Compound & Space group & Method & Average volume per atom [Å3/atom] \\
\hline
orthorhombic IrRu3 & Cmmm & r2SCAN meta-GGA & 13.7 \\